Calculated properties

Formula  Symmetry  Method  Result
Co6TiGe6  P6/mmm, No. 191  DFT-r2SCAN  unit-cell volume 163.5 Å³; number of formula units Z 1; volume per atom 12.58 Å³
BiSbSTe2  R3m, No. 160  DFT-PBEsol  unit-cell volume (hexagonal axes) 426.5 Å³; number of atoms in the cell 15
Cd2CaSb2  P-3m1, No. 164  r2SCAN+rVV10  unit-cell volume 142.1 Å³; number of atoms in the cell 5; volume per atom 28.41 Å³
PdAuInSb  F-43m, No. 216  PET-OMat-S (machine-learned potential)  unit-cell volume 335.0 Å³; number of formula units Z 4; volume per atom 20.94 Å³
PbInTlCaBr6  R3, No. 146  PET-OMat-S (machine-learned potential)  unit-cell volume (hexagonal axes, Z = 3) 1147 Å³
Cr5B3  I4/mcm  PBE0  unit-cell volume 297.0 Å³; number of atoms in the cell 32; volume per atom 9.280 Å³
B2 ZnTi  Pm-3m, No. 221  AM05  unit-cell volume (2 atoms) 29.83 Å³
Mo3Sb7  Im-3m  MS2  unit-cell volume 872.4 Å³; number of atoms in the cell 40